DFT results

Formula, Space group, Case, Functional, Theoretical energy band gap [eV]
ZrTaW2C4, #11, "(100) surface plane, 11.9 Å thick film", hybrid DFT (HSE06), 0.00
La2Fe17, R-3m, -2% biaxial strain in the (0001) plane, DFT (r2SCAN), 0.00
AlSiTe3, #148, -, G0W0 with spin-orbit coupling, 1.84
Sc2Ni2Ag, #127, -, DFT (r2SCAN), 0.00
Mg2Zn3S4Te, R3m, -, hybrid DFT (HSE06), 1.16
tetragonal KN3, -, -, r2SCAN0, 6.51
In4B3P7, #44, -, DFT (r2SCAN), 0.63
RbCaRhCl6, P312, -, hybrid DFT (HSE06), 3.67